Formula  Space group  Method  Vibrational free energy at 50 K [meV atom⁻¹]  Vibrational free energy at 100 K [meV atom⁻¹]  Vibrational free energy at 200 K [meV atom⁻¹]  Vibrational free energy at 298 K [meV atom⁻¹]  Vibrational free energy at 600 K [meV atom⁻¹]  Vibrational free energy at 1000 K [meV atom⁻¹]
rhombohedral AlB6BiO18Sr6  R-3, #148  DFT (r2SCAN)  88  86  76  60  -22  -182